DFT results

crystal; space group; functional; volume of the conventional unit cell [Å³]; number of formula units Z
Cs3ICl2; P4/mmm; r²SCAN+rVV10; 228.6; 1